Computed values

[HSE06 with spin-orbit coupling] SrSbSe2F in P4/nmm: E_inv (HSE06, negative for inverted bands) = 4.14 eV, HSE06 band gap including spin–orbit coupling = 0.08 eV, HSE06 topologically non-trivial gap = 0.00 eV